Sc2ZrC2 (R-3m) | r2SCAN meta-GGA | occupation n_3d per Sc atom 1.7 | occupied Sc 3d band centre relative to EF -1.99 eV | occupation n_4d per Zr atom 2.7 | occupation n_2p per C atom 3.4 | occupied C 2p band centre relative to EF -2.39 eV
monoclinic Sn₆Mg₅ (C2/m, monoclinic) | r2SCAN meta-GGA | occupation n_5s per Sn atom 1.7 | occupied Sn 5s band centre relative to EF -6.95 eV | occupation n_5p per Sn atom 3.2 | occupied Sn 5p band centre relative to EF -2.60 eV
tetragonal RhNiV₂ (I4/mmm, tetragonal) | r2SCAN meta-GGA | occupation n_3d per V atom 3.9 | occupied V 3d band centre relative to EF -1.91 eV | occupation n_3d per Ni atom 8.8 | occupied Ni 3d band centre relative to EF -2.27 eV | occupation n_4d per Rh atom 8.2 | occupied Rh 4d band centre relative to EF -3.53 eV
hexagonal InIrSc (P-62m, hexagonal) | r2SCAN meta-GGA | occupation n_3d per Sc atom 1.8 | occupied Sc 3d band centre relative to EF -2.08 eV | occupation n_5d per Ir atom 8.1 | occupied Ir 5d band centre relative to EF -2.43 eV | occupation n_5s per In atom 1.2 | occupied In 5s band centre relative to EF -6.18 eV
(SeCl3)(AsF6) (P21/c) | r²SCAN+rVV10 | occupation n_4s per As atom 0.6 | normalized first moment of the occupied As 4s projected density of states about the VBM -9.00 eV | occupation n_4p per As atom 0.9 | normalized first moment of the occupied As 4p projected density of states about the VBM -5.24 eV | occupation n_4p per Se atom 2.4 | normalized first moment of the occupied Se 4p projected density of states about the VBM -4.08 eV
monoclinic RuAg₂BaF₈ (P2/m, monoclinic) | r2SCAN meta-GGA | occupation n_2p per F atom 5.6 | normalized first moment of the occupied F 2p projected density of states about the VBM -4.48 eV
C2HK5N4 (P4/ncc) | r²SCAN+rVV10 | occupation n_3p per K atom 6.0 | normalized first moment of the occupied K 3p projected density of states about the VBM -13.02 eV | occupation n_2p per C atom 2.0 | normalized first moment of the occupied C 2p projected density of states about the VBM -4.34 eV | occupation n_2p per N atom 4.1 | normalized first moment of the occupied N 2p projected density of states about the VBM -2.40 eV
tetragonal In₇Pt₂La (I4/mmm, tetragonal) | r2SCAN meta-GGA | occupation n_5d per La atom 2.6 | occupied La 5d band centre relative to EF -2.32 eV | occupation n_4f per La atom 0.1 | occupied La 4f band centre relative to EF -1.34 eV | occupation n_5d per Pt atom 9.0 | occupied Pt 5d band centre relative to EF -3.48 eV
Pr2O2(CN2) (P-3m1) | r2SCAN meta-GGA | occupation n_2p per N atom 3.9 | normalized first moment of the occupied N 2p projected density of states about the VBM -2.72 eV
tetragonal Sn₃GaPd₁₂ (P4/mmm, tetragonal) | r2SCAN meta-GGA | occupation n_5s per Sn atom 1.4 | occupied Sn 5s band centre relative to EF -7.48 eV | occupation n_5p per Sn atom 2.4 | occupied Sn 5p band centre relative to EF -4.16 eV
tetragonal ordered Zr₀.₂₅Ti₀.₇₅Fe (P4/mmm, tetragonal) | r2SCAN meta-GGA | occupation n_4d per Zr atom 3.3 | occupied Zr 4d band centre relative to EF -2.29 eV | occupation n_3d per Ti atom 2.9 | occupied Ti 3d band centre relative to EF -1.80 eV | occupation n_3d per Fe atom 6.9 | occupied Fe 3d band centre relative to EF -2.01 eV
Tl3LaSb2Te6 (C2/m) | r²SCAN+rVV10 | occupation n_6s per Tl atom 1.9 | normalized first moment of the occupied Tl 6s projected density of states about the VBM -4.92 eV | occupation n_6p per Tl atom 1.1 | occupation n_5d per La atom 1.8 | occupation n_4f per La atom 0.2 | normalized first moment of the occupied La 4f projected density of states about the VBM -1.32 eV
C20H13BrO5 (P-1) | r²SCAN+rVV10 | occupation n_4p per Br atom 5.0 | normalized first moment of the occupied Br 4p projected density of states about the VBM -2.14 eV
LaYGa4 (I-4m2) | r2SCAN meta-GGA | occupation n_4s per Ga atom 1.0 | occupied Ga 4s band centre relative to EF -6.84 eV | occupation n_4p per Ga atom 2.3 | occupied Ga 4p band centre relative to EF -2.57 eV
tetragonal AlCoMg₃₀O₃₂ (P4/mmm, tetragonal) | r²SCAN+U | occupation n_3d per Co atom 7.9 | normalized first moment of the occupied Co 3d projected density of states about the VBM -0.86 eV | occupation n_3p per Al atom 0.7 | normalized first moment of the occupied Al 3p projected density of states about the VBM -6.99 eV | occupation n_2p per O atom 5.5 | normalized first moment of the occupied O 2p projected density of states about the VBM -5.17 eV
Au5Zn4Ga (P4/mmm) | r2SCAN meta-GGA | occupation n_5d per Au atom 9.8 | occupied Au 5d band centre relative to EF -5.16 eV | occupation n_3d per Zn atom 10 | occupied Zn 3d band centre relative to EF -7.96 eV | occupation n_4s per Ga atom 1.4 | occupied Ga 4s band centre relative to EF -6.03 eV
monoclinic ScNiZnO₄ (C2/c, monoclinic) | r²SCAN+U | occupation n_3d per Zn atom 9.9 | normalized first moment of the occupied Zn 3d projected density of states about the VBM -4.77 eV | occupation n_3d per Ni atom 8.1 | normalized first moment of the occupied Ni 3d projected density of states about the VBM -3.43 eV | occupation n_3d per Sc atom 1.2 | normalized first moment of the occupied Sc 3d projected density of states about the VBM -3.34 eV
Sc4HfN5 (Immm) | r2SCAN meta-GGA | occupation n_3d per Sc atom 1.5 | occupied Sc 3d band centre relative to EF -3.98 eV | occupation n_5d per Hf atom 2.1 | occupied Hf 5d band centre relative to EF -4.77 eV | occupation n_2p per N atom 4.2 | occupied N 2p band centre relative to EF -4.24 eV
AuGeTe3 (C2/m) | r²SCAN+rVV10 | occupation n_5d per Au atom 9.6 | occupied Au 5d band centre relative to EF -4.77 eV | occupation n_4s per Ge atom 1.5 | occupied Ge 4s band centre relative to EF -9.39 eV | occupation n_4p per Ge atom 2.5 | occupation n_5s per Te atom 1.9
orthorhombic LiSH (Ama2, orthorhombic) | r2SCAN meta-GGA | occupation n_1s per H atom 0.5 | normalized first moment of the occupied H 1s projected density of states about the VBM -4.28 eV | occupation n_3p per S atom 5.0 | normalized first moment of the occupied S 3p projected density of states about the VBM -1.77 eV
tetragonal CrRb₃F₇ (P4/mbm, tetragonal) | r²SCAN+U | occupation n_4p per Rb atom 6.0 | normalized first moment of the occupied Rb 4p projected density of states about the VBM -7.88 eV | occupation n_3d per Cr atom 3.7 | normalized first moment of the occupied Cr 3d projected density of states about the VBM -3.42 eV | occupation n_2p per F atom 5.6 | normalized first moment of the occupied F 2p projected density of states about the VBM -2.71 eV
Y2Te5O13 (P-1) | r²SCAN+rVV10 | occupation n_2p per O atom 5.0 | normalized first moment of the occupied O 2p projected density of states about the VBM -2.65 eV
Ag3Bi3TiSe8 (R-3m) | r²SCAN+rVV10 | occupation n_4d per Ag atom 9.8 | normalized first moment of the occupied Ag 4d projected density of states about the VBM -3.90 eV | occupation n_6s per Bi atom 2.0 | normalized first moment of the occupied Bi 6s projected density of states about the VBM -10.87 eV | occupation n_6p per Bi atom 2.3 | occupation n_3d per Ti atom 2.5
CuHfF6 (C2/m) | r²SCAN+U | occupation n_3d per Cu atom 9.0 | normalized first moment of the occupied Cu 3d projected density of states about the VBM -2.77 eV | occupation n_5d per Hf atom 1.4 | normalized first moment of the occupied Hf 5d projected density of states about the VBM -3.76 eV | occupation n_2p per F atom 5.6 | normalized first moment of the occupied F 2p projected density of states about the VBM -2.91 eV
monoclinic SnMnCa₂Cl₈ (P2/m, monoclinic) | r²SCAN+U+rVV10 | occupation n_3d per Mn atom 5.2 | normalized first moment of the occupied Mn 3d projected density of states about the VBM -3.31 eV | occupation n_5s per Sn atom 2.0 | normalized first moment of the occupied Sn 5s projected density of states about the VBM -4.47 eV | occupation n_5p per Sn atom 1.3 | occupation n_3p per Cl atom 5.7
monoclinic Ga₃Mo₄Ta₂C₃ (C2/c, monoclinic) | r2SCAN meta-GGA | occupation n_4p per Ga atom 2.2 | occupied Ga 4p band centre relative to EF -3.60 eV | occupation n_2p per C atom 3.1 | occupied C 2p band centre relative to EF -5.59 eV
orthorhombic TlRbCsSb (Imm2, orthorhombic) | r²SCAN+rVV10 | occupation n_6p per Tl atom 1.9 | occupation n_5s per Sb atom 1.7 | normalized first moment of the occupied Sb 5s projected density of states about the VBM -8.39 eV | occupation n_5p per Sb atom 4.0 | normalized first moment of the occupied Sb 5p projected density of states about the VBM -1.43 eV
ScNi2In (P63/mmc) | r2SCAN meta-GGA | occupation n_3d per Sc atom 1.9 | occupied Sc 3d band centre relative to EF -2.04 eV | occupation n_3d per Ni atom 8.9 | occupied Ni 3d band centre relative to EF -1.73 eV | occupation n_5s per In atom 1.3 | occupied In 5s band centre relative to EF -6.32 eV
orthorhombic W₂CaB₆ (Immm, orthorhombic) | r2SCAN meta-GGA | occupation n_5d per W atom 4.8 | occupied W 5d band centre relative to EF -3.94 eV | occupation n_2p per B atom 2.6 | occupied B 2p band centre relative to EF -4.84 eV
trigonal PuSrRbCl₆ (P-31c, trigonal) | r²SCAN+U | occupation n_4p per Rb atom 6.0 | normalized first moment of the occupied Rb 4p projected density of states about the VBM -9.98 eV | occupation n_6d per Pu atom 1.8 | occupation n_5f per Pu atom 5.2 | normalized first moment of the occupied Pu 5f projected density of states about the VBM -0.55 eV | occupation n_3p per Cl atom 5.6
orthorhombic PdCu₅Y₂Ba₄O₁₄ (Fmmm, orthorhombic) | r²SCAN+U | occupation n_4d per Pd atom 8.3 | occupied Pd 4d band centre relative to EF -3.16 eV | occupation n_2p per O atom 5.1 | occupied O 2p band centre relative to EF -2.49 eV
orthorhombic AuY₃ (Cmcm, orthorhombic) | r2SCAN meta-GGA | occupation n_4d per Y atom 2.0 | occupied Y 4d band centre relative to EF -1.33 eV | occupation n_5d per Au atom 9.5 | occupied Au 5d band centre relative to EF -5.21 eV